DFT results

Hf₅Sn₂Te₄S₈ (space group C2/m) by r²SCAN+rVV10 => total magnetic moment per formula unit 0.00 μB
Zr₂Ta₂C₃ (space group R-3m) by r²SCAN => total magnetic moment per formula unit 0.00 μB
monoclinic ZrO₂ (space group P2₁/c) by r²SCAN => total magnetic moment per formula unit 0.00 μB
TaFeAuAl (space group F-43m) by LDA (remark: not the ground state) => total magnetic moment per formula unit 1.20 μB
Nb3MoCoNiCu2 (space group Pmm2) by r²SCAN (remark: another spin order may be lower) => total magnetic moment per formula unit 0.64 μB
Sc₇Nb₂B₆O₆ (space group P-3m1) by r²SCAN => total magnetic moment per formula unit 0.00 μB
MgCrF₅ (space group Immm) by r²SCAN+U => total magnetic moment per formula unit 0.00 μB
Nb₂Cu (space group Fmmm) by r²SCAN => total magnetic moment per formula unit 0.00 μB
Sc₄FeSi (space group I422) by r²SCAN => total magnetic moment per formula unit 0.31 μB
MnFeCo₂ (space group P4mm) by r²SCAN (remark: another spin order may be lower) => total magnetic moment per formula unit 9.09 μB
Sr₃Co₂O₆ (space group C2/c) by r²SCAN+U => total magnetic moment per formula unit 0.00 μB
CuHg₂Cl₂ (space group P-4m2) by optB86b-vdW => total magnetic moment per formula unit 0.36 μB
Be3In2O4 (space group P42/nnm) by r²SCAN => total magnetic moment per formula unit 0.00 μB
ThCr2Si2-type LaCo2P2 (space group I4/mmm) by GGA-PBE (remark: other calculations of this phase find no net moment) => total magnetic moment per formula unit 0.88 μB
La₃Ir₄Fe₄B₆ (space group Fmm2) by GGA-PBEsol (remark: another spin order may be lower) => total magnetic moment per formula unit 1.58 μB
Cu₃Nb₄O₁₃ (space group P-1) by r²SCAN (remark: the magnetic order is undecided) => total magnetic moment per formula unit 0.00 μB
Fe3Co3N2 (space group P321) by r²SCAN => total magnetic moment per formula unit 0.00 μB
CaFeOTe (space group P2₁/m) by GGA-PBEsol => total magnetic moment per formula unit 0.00 μB
CuZn₁₁Mo₁₂O₄₈ (space group P1) by r²SCAN+U => total magnetic moment per formula unit 1.00 μB
Hg2OS (space group P3) by r²SCAN+rVV10 => total magnetic moment per formula unit 0.00 μB
NiFe₂F₆ (space group P4₂/mnm) by r²SCAN+U => total magnetic moment per formula unit 0.00 μB
Sc₂Hf₇N₁₀ (space group C2/m) by r²SCAN => total magnetic moment per formula unit 0.00 μB
AgInMo₂O₈ (space group P2/c) by HSE => total magnetic moment per formula unit 0.00 μB
HfW₂O₈ (space group P-3m1) by HSE => total magnetic moment per formula unit 0.00 μB